* MgVRhIr (P4mm): DFT-r2SCAN V 3d PDOS per atom integrated over occupied states 3.8, occupied V 3d band centre relative to EF -2.70 eV, Rh 4d PDOS per atom integrated over occupied states 8.5, occupied Rh 4d band centre relative to EF -2.89 eV, Ir 5d PDOS per atom integrated over occupied states 8.2, occupied Ir 5d band centre relative to EF -3.30 eV
* C14 MoBe2 (P63/mmc): DFT-r2SCAN molybdenum phonon band centre 214 cm-1, beryllium phonon band centre 516 cm-1